Computed values

2H-zinc sulphide (under uniaxial strain of +2.25% in the [1-100] direction, other dimensions fixed) was studied in r2SCAN, where its strain energy per atom equals 3.664 meV atom⁻¹ and its σ_uniaxial (tensile > 0) equals 2.804 GPa.